Computed values

When tetragonal AuBr3Cs perovskite (I4/mmm, No. 139) is calculated with DFT-PBEsol, the density is 5.749 g/cm³, the mean distance to the nearest neighbour is 2.744 Å, the lattice constant a is 7.643 Å and the lattice constant c is 11.27 Å. In the lab, it shows a = 7.759, c = 11.308 Å (tetragonal distorted perovskite, powder X-ray diffraction).

We ran DFT (r2SCAN) on Na2Ni3S4 (sodium nickel sulfide) (Immm, No. 71) and found that its density is 3.94 g/cm³ and its cohesive energy is 3.82 eV/atom.